DFT results

Calculations on Sr₂WO₅ (strontium tungsten oxide) [C2/c, monoclinic] with r²SCAN yield a unit-cell volume of 468.7 Å³ and a number of formula units Z of 4.

Calculations on the La-Pd-Ag-Al compound LaPdAgAl₂ [P4/nmm, tetragonal] with r²SCAN yield a cell volume (10 atoms) of 206.0 Å³.